DFT results

monoclinic YSc3Al2N6 (space group Cm) by rev-vdW-DF2 => volume of the conventional unit cell (24 atoms) 272.7 Å³
rhombohedral calcium titanate (space group R3c) by optB88-vdW => volume of the conventional unit cell (hexagonal axes, 30 atoms) 344.6 Å³
monoclinic Ta3NbCN3 (space group Pm) by PET-OMAD-S (machine-learned potential) => volume of the conventional unit cell (8 atoms) 86.31 Å³
Ti2NbCN2 (space group Immm) by SevenNet-l3i5 (machine-learned potential) => volume of the conventional unit cell 123.2 Å³, number of formula units Z 2